According to r2SCAN, Mg₂CoO₃ (No. 71) has a volume of the unit cell of 112.2 Å³ and a number of formula units Z of 2. At the r2SCAN+rVV10 level, NaCu2S2 (R-3m) shows a cell volume V (hexagonal axes, 30 atoms) of 516.9 Å³ and a volume per atom of 17.23 Å³.